At the DFT-PBEsol level, Cd5PbTe3S3 in P1 shows a mean interatomic distance between tellurium and its 4 nearest neighbouring atoms of 2.865 Å.
At the DFT-r2SCAN level, GaAu3Te2Se2 in Cm (2/2 superlattice) shows a mean interatomic distance between tellurium and its 4 nearest neighbouring atoms of 2.680 Å and a mean interatomic distance between selenium and its 4 nearest neighbouring atoms of 2.546 Å.